DFT-r2SCAN run on GaNbO4 (space group Pnc2), at 300 K finished: frequency below which heat is carried (50%) = 76 cm-1, frequency below which heat is carried (90%) = 290 cm-1
DFT-r2SCAN run on Nb2Fe3Co (space group P63/mmc) finished: formation energy = -0.04 eV per atom
r2SCAN with HSE06 band edges run on olivine-type magnesium thioaluminate, Mg-site vacancy, in the growth that favours it most (remark: further charges may be stable) finished: formation energy with Fermi level in mid gap = 0.91 eV
DFT-r2SCAN run on LaCu4In (space group F-43m) finished: field gradient Vzz (La) = 0.00 ×10²¹ V/m², field gradient Vzz (Cu) = -4.84 ×10²¹ V/m², field gradient's asymmetry (Cu) = 0.00, quadrupole coupling size (Cu) = 25.8 MHz, highest NQR line (Cu) = 12.9 MHz, field gradient Vzz (In) = 0.00 ×10²¹ V/m²
WC run on Ga4N2AsSb (space group P3m1) (remark: doubtful: it includes the strain energy of another functional's geometry) finished: formation energy = -0.07 eV per atom
r2SCAN+rVV10 run on TiN(001) (rock salt structure) covered by Rh(111) finished: work of separation = 3.06 J/m², work of adhesion (at most twice the metal's surface energy) = 3.06 J/m², contact angle = 82 degrees, spacing = 2.18 Å
r2SCAN+rVV10 run on BSeF (space group R3m), at 300 K finished: frequency below which heat is carried (50%) = 67 cm-1, frequency below which heat is carried (90%) = 143 cm-1
DFT-r2SCAN run on MnPd3O8 (space group R-3m) finished: bulk over shear modulus = 1.84, longitudinal sound speed = 5.45 km/s, transverse sound speed = 3.06 km/s, mean sound speed = 3.41 km/s, Debye temperature = 438 K, minimum lattice thermal conductivity = 1.2 W/(m K)